{"compound": "SrFe₃O₁₃P₃", "space_group": "No. 11", "method": "r2SCAN+U", "single-axis rms displacement u_rms (Sr, 0 K) [Å]": 0.042, "single-axis rms displacement u_rms (Fe, 0 K) [Å]": 0.040, "single-axis rms displacement u_rms (P, 0 K) [Å]": 0.040, "single-axis rms displacement u_rms (O, 0 K) [Å]": 0.059}
{"compound": "ScPtSi", "space_group": "Pnma", "method": "DFT-r2SCAN", "single-axis rms displacement u_rms (Sc, 0 K) [Å]": 0.045, "single-axis rms displacement u_rms (Pt, 0 K) [Å]": 0.030, "single-axis rms displacement u_rms (Si, 0 K) [Å]": 0.048}
{"compound": "orthoenstatite-type magnesium metagermanate", "method": "DFT-r2SCAN", "single-axis rms displacement u_rms (Mg, 0 K) [Å]": 0.050, "single-axis rms displacement u_rms (Ge, 0 K) [Å]": 0.034, "single-axis rms displacement u_rms (O, 0 K) [Å]": 0.055}
{"compound": "ScAgSeS", "space_group": "No. 160", "method": "DFT-r2SCAN", "single-axis rms displacement u_rms (Ag, 0 K) [Å]": 0.060, "single-axis rms displacement u_rms (Sc, 0 K) [Å]": 0.049, "single-axis rms displacement u_rms (Se, 0 K) [Å]": 0.043, "single-axis rms displacement u_rms (S, 0 K) [Å]": 0.052}
{"compound": "lanthanum(III) molybdate (La₂Mo₃O₁₂)", "space_group": "No. 15", "method": "DFT-r2SCAN", "single-axis rms displacement u_rms (La, 0 K) [Å]": 0.035, "single-axis rms displacement u_rms (Mo, 0 K) [Å]": 0.038, "single-axis rms displacement u_rms (O, 0 K) [Å]": 0.064}
{"compound": "chalcopyrite zinc germanium arsenide", "method": "DFT-r2SCAN", "single-axis rms displacement u_rms (Zn, 0 K) [Å]": 0.047, "single-axis rms displacement u_rms (Ge, 0 K) [Å]": 0.041, "single-axis rms displacement u_rms (As, 0 K) [Å]": 0.041}
{"compound": "Co₂Ca₄BaN₄", "space_group": "No. 130", "method": "DFT-r2SCAN", "single-axis rms displacement u_rms (Ba, 0 K) [Å]": 0.041, "single-axis rms displacement u_rms (Ca, 0 K) [Å]": 0.048, "single-axis rms displacement u_rms (Co, 0 K) [Å]": 0.043, "single-axis rms displacement u_rms (N, 0 K) [Å]": 0.063}
{"compound": "MnLiAs", "space_group": "No. 129", "method": "DFT-r2SCAN", "single-axis rms displacement u_rms (Li, 0 K) [Å]": 0.092, "single-axis rms displacement u_rms (Mn, 0 K) [Å]": 0.047, "single-axis rms displacement u_rms (As, 0 K) [Å]": 0.042}
{"compound": "ZnTe₆O₁₃", "space_group": "No. 148", "method": "DFT-r2SCAN", "single-axis rms displacement u_rms (Zn, 0 K) [Å]": 0.045, "single-axis rms displacement u_rms (Te, 0 K) [Å]": 0.035, "single-axis rms displacement u_rms (O, 0 K) [Å]": 0.062}
{"compound": "AlSiTe", "space_group": "R-3m", "method": "r2SCAN+rVV10", "single-axis rms displacement u_rms (Al, 0 K) [Å]": 0.054, "single-axis rms displacement u_rms (Si, 0 K) [Å]": 0.051, "single-axis rms displacement u_rms (Te, 0 K) [Å]": 0.040}
{"compound": "InRbS₂", "space_group": "No. 140", "method": "r2SCAN+rVV10", "single-axis rms displacement u_rms (Rb, 0 K) [Å]": 0.051, "single-axis rms displacement u_rms (In, 0 K) [Å]": 0.042, "single-axis rms displacement u_rms (S, 0 K) [Å]": 0.056}
{"compound": "4H-tin diselenide", "method": "r2SCAN+rVV10", "single-axis rms displacement u_rms (Sn, 0 K) [Å]": 0.039, "single-axis rms displacement u_rms (Se, 0 K) [Å]": 0.043}
{"compound": "Pr₃Si₂O₇Cl₃", "space_group": "No. 4", "method": "DFT-r2SCAN", "single-axis rms displacement u_rms (Pr, 0 K) [Å]": 0.034, "single-axis rms displacement u_rms (Si, 0 K) [Å]": 0.041, "single-axis rms displacement u_rms (O, 0 K) [Å]": 0.057, "single-axis rms displacement u_rms (Cl, 0 K) [Å]": 0.056}
{"compound": "RbHB2P2O9", "space_group": "P21/c", "method": "DFT-r2SCAN", "single-axis rms displacement u_rms (Rb, 0 K) [Å]": 0.058, "single-axis rms displacement u_rms (H, 0 K) [Å]": 0.124, "single-axis rms displacement u_rms (B, 0 K) [Å]": 0.053, "single-axis rms displacement u_rms (P, 0 K) [Å]": 0.042, "single-axis rms displacement u_rms (O, 0 K) [Å]": 0.058}
{"compound": "CaBa₂B₆O₁₂", "space_group": "No. 148", "method": "DFT-r2SCAN", "single-axis rms displacement u_rms (Ba, 0 K) [Å]": 0.039, "single-axis rms displacement u_rms (Ca, 0 K) [Å]": 0.048, "single-axis rms displacement u_rms (B, 0 K) [Å]": 0.056, "single-axis rms displacement u_rms (O, 0 K) [Å]": 0.063}
{"compound": "Mn₂AgGeTe₄", "space_group": "No. 121", "method": "r2SCAN+rVV10", "single-axis rms displacement u_rms (Ag, 0 K) [Å]": 0.055, "single-axis rms displacement u_rms (Mn, 0 K) [Å]": 0.055, "single-axis rms displacement u_rms (Ge, 0 K) [Å]": 0.048, "single-axis rms displacement u_rms (Te, 0 K) [Å]": 0.046}
{"compound": "CoCu₂Sr₂O₂Se₂", "space_group": "No. 139", "method": "DFT-r2SCAN", "single-axis rms displacement u_rms (Sr, 0 K) [Å]": 0.041, "single-axis rms displacement u_rms (Cu, 0 K) [Å]": 0.059, "single-axis rms displacement u_rms (Co, 0 K) [Å]": 0.046, "single-axis rms displacement u_rms (O, 0 K) [Å]": 0.062, "single-axis rms displacement u_rms (Se, 0 K) [Å]": 0.044}
{"compound": "CrAsTe", "space_group": "No. 198", "method": "DFT-r2SCAN", "single-axis rms displacement u_rms (Cr, 0 K) [Å]": 0.042, "single-axis rms displacement u_rms (As, 0 K) [Å]": 0.040, "single-axis rms displacement u_rms (Te, 0 K) [Å]": 0.035}
{"compound": "Ag4GeP10", "space_group": "R3m", "method": "DFT-r2SCAN", "single-axis rms displacement u_rms (Ag, 0 K) [Å]": 0.044, "single-axis rms displacement u_rms (Ge, 0 K) [Å]": 0.046, "single-axis rms displacement u_rms (P, 0 K) [Å]": 0.049}
{"compound": "GdTlTe₂", "space_group": "No. 166", "method": "r2SCAN+rVV10", "single-axis rms displacement u_rms (Tl, 0 K) [Å]": 0.046, "single-axis rms displacement u_rms (Gd, 0 K) [Å]": 0.038, "single-axis rms displacement u_rms (Te, 0 K) [Å]": 0.040}
{"compound": "GaCuSeS", "space_group": "No. 9", "method": "DFT-r2SCAN", "single-axis rms displacement u_rms (Cu, 0 K) [Å]": 0.052, "single-axis rms displacement u_rms (Ga, 0 K) [Å]": 0.043, "single-axis rms displacement u_rms (Se, 0 K) [Å]": 0.041, "single-axis rms displacement u_rms (S, 0 K) [Å]": 0.049}
{"compound": "MnNiMg₁₄O₁₆", "space_group": "No. 123", "method": "r2SCAN+U", "single-axis rms displacement u_rms (Mg, 0 K) [Å]": 0.047, "single-axis rms displacement u_rms (Ni, 0 K) [Å]": 0.037, "single-axis rms displacement u_rms (Mn, 0 K) [Å]": 0.039, "single-axis rms displacement u_rms (O, 0 K) [Å]": 0.051}
{"compound": "cesium silver indium chloride double perovskite", "method": "r2SCAN+rVV10", "single-axis rms displacement u_rms (Cs, 0 K) [Å]": 0.051, "single-axis rms displacement u_rms (Ag, 0 K) [Å]": 0.048, "single-axis rms displacement u_rms (In, 0 K) [Å]": 0.040, "single-axis rms displacement u_rms (Cl, 0 K) [Å]": 0.067}
{"compound": "IrEuGe₂", "space_group": "No. 63", "method": "DFT-r2SCAN", "single-axis rms displacement u_rms (Eu, 0 K) [Å]": 0.037, "single-axis rms displacement u_rms (Ir, 0 K) [Å]": 0.032, "single-axis rms displacement u_rms (Ge, 0 K) [Å]": 0.043}